Simulation summary

r²SCAN gives a dilute P impurity in Dy1 Ru2 Si2 (I4/mmm, #139) (remark: it replaces Si; with a chemical potential of -1.92 eV for the replaced atom) a dissolution energy from the elemental solute of -2.73 eV.
r²SCAN gives a dilute W impurity in Ru5 Si2 Ta1 Zr2 (P4/mbm, #127) (remark: it replaces Ta; with a chemical potential of -1.09 eV for the replaced atom) a dissolution energy from the elemental solute of 0.61 eV.